Calculated properties

At the PBE+U level, Mn₂Bi₂Pb₄O₁₃ (Imm2) shows a volume of 14.6 Å³/atom.

At the DFT-r2SCAN level, Ra3Pt2 (R-3m) shows a volume of 44.0 Å³/atom.